When HfNi2Cu (Pmmn, #59) is calculated with r²SCAN, the number of electrons in occupied 5d states per Hf atom is 3.3, the mean energy of the filled hafnium 5d states measured from the Fermi level is -2.91 eV, the number of electrons in occupied 3d states per Ni atom is 8.9, the mean energy of the filled nickel 3d states measured from the Fermi level is -1.96 eV, the number of electrons in occupied 3d states per Cu atom is 9.7 and the mean energy of the filled copper 3d states measured from the Fermi level is -3.48 eV.

When BaNi2Sc8O15 (Cmc21) is calculated with r2SCAN+U, the number of electrons in occupied 2p states per O atom is 5.0 and the oxygen 2p band centre (filled states only, valence band top at zero) is -2.12 eV.

When Nb4SnC2Sb (P-6m2, #187) is calculated with r²SCAN, the number of electrons in occupied 4d states per Nb atom is 4.2, the mean energy of the filled niobium 4d states measured from the Fermi level is -3.38 eV, the number of electrons in occupied 5s states per Sn atom is 1.4, the mean energy of the filled tin 5s states measured from the Fermi level is -8.01 eV, the number of electrons in occupied 5p states per Sn atom is 2.7 and the mean energy of the filled tin 5p states measured from the Fermi level is -3.57 eV.

When LaZn3Ga4 (P4/mmm, #123) is calculated with r²SCAN, the number of electrons in occupied 5d states per La atom is 2.5, the mean energy of the filled lanthanum 5d states measured from the Fermi level is -2.38 eV, the number of electrons in occupied 4f states per La atom is 0.2, the mean energy of the filled lanthanum 4f states measured from the Fermi level is -1.48 eV, the number of electrons in occupied 3d states per Zn atom is 9.9 and the mean energy of the filled zinc 3d states measured from the Fermi level is -7.71 eV.

When Sr12Ag6In (Im-3, #204) is calculated with r²SCAN, the number of electrons in occupied 4d states per Ag atom is 9.9, the mean energy of the filled silver 4d states measured from the Fermi level is -5.07 eV, the number of electrons in occupied 5s states per In atom is 1.7, the mean energy of the filled indium 5s states measured from the Fermi level is -4.79 eV, the number of electrons in occupied 5p states per In atom is 3.7 and the mean energy of the filled indium 5p states measured from the Fermi level is -0.79 eV.

When LiInAlBr5 (C2/c, #15) is calculated with r2SCAN+rVV10, the number of electrons in occupied 5s states per In atom is 1.9, the indium 5s band centre (filled states only, valence band top at zero) is -1.99 eV, the number of electrons in occupied 5p states per In atom is 0.8, the number of electrons in occupied 3p states per Al atom is 1.5, the number of electrons in occupied 4p states per Br atom is 5.4 and the bromine 4p band centre (filled states only, valence band top at zero) is -2.40 eV.

When LaIr4In6 (I-42m, #121) is calculated with r²SCAN, the number of electrons in occupied 5s states per In atom is 1.2, the mean energy of the filled indium 5s states measured from the Fermi level is -5.43 eV, the number of electrons in occupied 5p states per In atom is 1.9 and the mean energy of the filled indium 5p states measured from the Fermi level is -3.00 eV.

We ran r²SCAN on MgAg6Sn (P4/mmm) and found that its number of electrons in occupied 4d states per Ag atom is 9.9, its mean energy of the filled silver 4d states measured from the Fermi level is -5.16 eV, its number of electrons in occupied 5s states per Sn atom is 1.7, its mean energy of the filled tin 5s states measured from the Fermi level is -7.63 eV, its number of electrons in occupied 5p states per Sn atom is 3.3 and its mean energy of the filled tin 5p states measured from the Fermi level is -3.40 eV.